[r²SCAN] RbSeO3F (space group Pnma, #62): mean atoms-in-molecules (AIM) charge on Rb = 0.92 e, mean atoms-in-molecules (AIM) charge on Se = 2.95 e, mean atoms-in-molecules (AIM) charge on O = -1.07 e, mean atoms-in-molecules (AIM) charge on F = -0.66 e
[HSE] Zn5Pb2S4Se3 (space group R3m, #160): enthalpy of formation = -0.70 eV/atom
[HSE06 + spin-orbit coupling] ScBiSr2O6 (space group P2_1/c, #14), p-type conduction: Seebeck coefficient (1e+18 cm⁻³ doping, 600 K) = 850 μV/K, Seebeck coefficient (1e+19 cm⁻³ doping, 600 K) = 652 μV/K, Seebeck coefficient (1e+20 cm⁻³ doping, 600 K) = 453 μV/K, Seebeck coefficient (1e+21 cm⁻³ doping, 600 K) = 257 μV/K
[r²SCAN] Mg15Sc2La2 (space group R-3m, #166): first-neighbor distance r(Mg–Mg) = 2.98 Å, first-neighbor distance r(Sc–Sc) = 2.99 Å, minimum lanthanum–scandium bond distance d_min = 3.55 Å